Computed values

1. CsAuTe (space group Pmma), neutral Au vacancy: r2SCAN+rVV10 vacancy-induced Δμ_tot 0.71 μ_B
2. Ba2AlTaO6 (barium aluminum tantalate) (space group Fm-3m, No. 225), neutral oxygen-site vacancy (VO): r2SCAN meta-GGA vacancy-induced Δμ_tot 0.00 μ_B
3. Ca9As2S6 (space group P-31m, No. 162), neutral sulfur-site vacancy (VS): r2SCAN meta-GGA vacancy-induced Δμ_tot 0.00 μ_B
4. ordered Mg0.2Cd0.8O (space group I4/m, No. 87), neutral oxygen-site vacancy (VO): r2SCAN meta-GGA vacancy-induced Δμ_tot 0.00 μ_B
5. Be24C9N4 (space group I4/mmm), neutral N vacancy: r2SCAN meta-GGA vacancy-induced Δμ_tot 1 μ_B
6. LiCoAsO4 (space group Pnma), neutral O vacancy: r2SCAN+U vacancy-induced Δμ_tot 0.00 μ_B
7. La3MnSi5 (space group Imma, No. 74), neutral manganese-site vacancy (VMn): r2SCAN meta-GGA vacancy-induced Δμ_tot 4.25 μ_B
8. ilmenite-type calcium stannate, neutral tin-site vacancy (VSn): r2SCAN meta-GGA vacancy-induced Δμ_tot 0.00 μ_B
9. Ag2GeO3 (silver metagermanate) (space group P2_12_12_1, No. 19), neutral oxygen-site vacancy (VO): r2SCAN meta-GGA vacancy-induced Δμ_tot 0.00 μ_B
10. scheelite-type yttrium orthovanadate, neutral oxygen-site vacancy (v(O)): r2SCAN meta-GGA vacancy-induced Δμ_tot 2 μ_B
11. Ca15Ge8SiO32 (space group P1, No. 1), neutral germanium-site vacancy (VGe): r2SCAN meta-GGA vacancy-induced Δμ_tot 0.00 μ_B
12. Sr4Bi2Se (space group I-42d), neutral Se vacancy: r2SCAN meta-GGA vacancy-induced Δμ_tot 0.00 μ_B